When CuYS2 (space group No. 166) is calculated with PBEsol+U, the unit cell volume (hexagonal axes) is 298.6 Å³, the number of formula units Z is 3 and the volume per atom is 24.88 Å³. When Rh2Ba2Si3Ge3 (space group No. 5) is calculated with HSE06, the unit cell volume is 400.6 Å³, the number of atoms in the cell is 20 and the volume per atom is 20.03 Å³. When Hf2ZrS6 (space group C2/m) is calculated with PET-OMat-S+D3(BJ) (machine-learned potential), the unit cell volume is 388.9 Å³, the number of atoms in the cell is 18 and the volume per atom is 21.60 Å³. When VRuAs (space group F-43m) is calculated with r2SCAN, the unit cell volume is 190.1 Å³, the number of formula units Z is 4 and the volume per atom is 15.84 Å³. When Ir2AlGaTe8 (space group No. 10) is calculated with r²SCAN+rVV10, the unit cell volume is 304.4 Å³, the number of formula units Z is 1 and the volume per atom is 25.37 Å³. We ran r2SCAN on Ta4NbRu5 (space group P4/mmm) and found that its unit cell volume is 158.1 Å³, its number of formula units Z is 1 and its volume per atom is 15.81 Å³. We ran RPBE on AlBN2 (space group No. 156) and found that its unit cell volume (Z = 1) is 33.95 Å³. We ran r²SCAN+rVV10 on KH4ClF4 (space group No. 5) and found that its unit cell volume is 247.2 Å³ and its number of atoms in the cell is 20. We ran r2SCAN on FeMg2H6 (space group No. 225) and found that its unit cell volume is 257.4 Å³ and its number of formula units Z is 4. When BiAlBa2O6 (space group No. 225) is calculated with PBEsol, the unit cell volume is 532.3 Å³, the number of formula units Z is 4 and the volume per atom is 13.31 Å³. We ran rev-vdW-DF2 on SiSe (space group No. 62) and found that its unit cell volume is 172.1 Å³, its number of atoms in the cell is 8 and its volume per atom is 21.51 Å³. When Al4CdSb4Se (space group No. 160) is calculated with PET-MAD-S 1.6 (machine-learned potential), the unit cell volume (hexagonal axes) is 881.2 Å³ and the number of formula units Z is 3.